Compound & Space group & Functional & Remark & Result \\
\hline
ZrCo7Pd24 & Pm-3m & r2SCAN meta-GGA & - & unit cell volume (32 atoms) 464.3 Å³ \\
Li₂RbSb & Fm3̄m & PBE+D4 & - & unit cell volume 397.9 Å³; number of atoms in the cell 16 \\
Al₂Mn₃B₂ & Cmmm & DFT (PBEsol) & - & unit cell volume 137.6 Å³; number of formula units Z 2 \\
Pt2Ni3Si4 & P3m1 & HISS & doubtful: it relaxed to a cell whose proportions differ from the given one's by over 8% & unit cell volume 122.3 Å³; number of atoms in the cell 9; volume per atom 13.59 Å³ \\